Calculations on MnNiO2 (P4/mmm) with rigid-ion Morse (force field) (remark: not the ground state) yield a unit cell volume (Z = 1) of 40.18 Å³ and a volume per atom of 10.05 Å³.

Calculations on olivine-type LiNiPO4 with MS2 yield a unit cell volume (Z = 4) of 271.6 Å³.

Calculations on SnGeSiN4 (Pm) with PET-OMAD-S (machine-learned potential) yield a volume of the conventional unit cell of 182.1 Å³ and a number of atoms in the cell of 14.

Calculations on WSeS (P-6m2) with PBE+D3(BJ) yield a cell volume V of 222.8 Å³ and a number of atoms in the cell of 12.